delta-GeS2, Ge-site Ga (Ga(Ge)), in the growth limit that most favours this defect by r2SCAN+rVV10 with HSE06 band edges (remark: further charges may be stable) => formation energy with Fermi level in mid gap 0.38 eV